r²SCAN+rVV10 run on C13H15AlN2 (P-1) finished: elastic constant (C44) = 9.4 GPa, elastic constant (C55) = 6.2 GPa, elastic constant (C66) = 4.8 GPa, elastic constant (C14) = 1.2 GPa, elastic constant (C15) = -1.5 GPa, elastic constant (C16) = -1.0 GPa
r²SCAN+rVV10 run on C15H19ClO3 (P-1) finished: elastic constant (C44) = 5.4 GPa, elastic constant (C55) = 4.2 GPa, elastic constant (C66) = 6.3 GPa, elastic constant (C14) = -0.4 GPa, elastic constant (C15) = -0.1 GPa, elastic constant (C16) = 0.5 GPa
r²SCAN+rVV10 run on PdTe2 (Cmce) (remark: elastically unstable) finished: elastic constant (C11) = 104 GPa, elastic constant (C12) = 52.6 GPa, elastic constant (C13) = 32.9 GPa, elastic constant (C22) = 98.0 GPa, elastic constant (C23) = 34.3 GPa, elastic constant (C33) = 57.8 GPa
r²SCAN run on Mo3PdN (Cmmm) finished: elastic constant (C44) = 126 GPa, elastic constant (C55) = 127 GPa, elastic constant (C66) = 103 GPa